Calculated properties

1. 2H-WSe2: HSE06 + spin-orbit coupling undoped Seebeck coefficient α at 900 K (scattering rate ∝ DOS) 175 uV/K
2. ScSb3Te6 (R-3m, no. 166): HSE06 + spin-orbit coupling undoped Seebeck coefficient α at 600 K (scattering rate ∝ DOS) -236 uV/K, undoped Seebeck coefficient α at 900 K (scattering rate ∝ DOS) -216 uV/K
3. Ag3VO4 (C2/c): r2SCAN + spin-orbit coupling (remark: The undoped crystal's own electrons and holes change the coefficient by 10 μV/K or more up to 10¹⁸ per cm³ at 900 K, and the second set's often at heavier doping and lower temperature too. Those values hang on the gap, and on giving electrons and holes the same relaxation time. r2SCAN usually makes a gap too narrow. HSE06 gives these bands a gap of 2.03 eV) undoped Seebeck coefficient α at 600 K (scattering rate ∝ DOS) -333 uV/K, undoped Seebeck coefficient α at 900 K (scattering rate ∝ DOS) -357 uV/K
4. LaTaON2 (Fmmm, no. 69): r2SCAN + spin-orbit coupling (remark: The undoped crystal's own electrons and holes change the coefficient by 10 μV/K or more up to 10¹⁹ per cm³ at 900 K, and the second set's often at heavier doping and lower temperature too. Those values hang on the gap, and on giving electrons and holes the same relaxation time. r2SCAN usually makes a gap too narrow. HSE06 gives these bands a gap of 1.60 eV) undoped Seebeck coefficient α at 600 K (scattering rate ∝ DOS) -632 uV/K, undoped Seebeck coefficient α at 900 K (scattering rate ∝ DOS) -456 uV/K